Simulation summary

TiRu₇O₁₆ (space group No. 71), migration of the oxygen vacancy, path: the easiest that leads in all three directions / r2SCAN on a learned potential's paths / 3D migration barrier: 1.83 eV
6H-SrIrO₃ (space group No. 15), migration of the oxygen vacancy, path: the easiest that leads in all three directions / r2SCAN on a learned potential's paths / 3D migration barrier: 1.86 eV
cubic perovskite BaNbO3 (space group Pm-3m), O migration by the interstitial mechanism, path: the easiest that leads in all three directions / r2SCAN on a learned potential's paths / 3D migration barrier: 1.33 eV